Computed values

Crystal & Space group & Theory & Result \\
\hline
tetragonal Ba$_{2}$IrNPt & #123 & r2SCAN+rVV10 & convex hull distance ΔE$_{hull}$ 76 meV/atom; E$_{coh}$ 5.29 eV atom⁻¹; DOS at E$_{F}$ 0.20 per eV per atom; γ$_{band}$ 2.40 mJ/(mol K²); theoretical density 9.34 g/cm^3; formation energy with SOC -0.663 eV atom⁻¹ \\
cubic SiW & #198 & r2SCAN & convex hull distance ΔE$_{hull}$ 78 meV/atom; E$_{coh}$ 6.48 eV atom⁻¹; DOS at E$_{F}$ 0.52 per eV per atom; γ$_{band}$ 2.46 mJ/(mol K²); theoretical density 12.26 g/cm^3; formation energy with SOC -0.147 eV atom⁻¹ \\
triclinic In$_{3}$Mg$_{2}$Sn$_{2}$ & #2 & r2SCAN & convex hull distance ΔE$_{hull}$ 100 meV/atom; E$_{coh}$ 2.46 eV atom⁻¹; DOS at E$_{F}$ 0.42 per eV per atom; γ$_{band}$ 6.93 mJ/(mol K²); theoretical density 6.03 g/cm^3; formation energy with SOC -0.011 eV atom⁻¹ \\
cubic RuScZnZr & #216 & r2SCAN & convex hull distance ΔE$_{hull}$ 84 meV/atom; E$_{coh}$ 4.85 eV atom⁻¹; DOS at E$_{F}$ 0.69 per eV per atom; γ$_{band}$ 6.52 mJ/(mol K²); theoretical density 7.14 g/cm^3 \\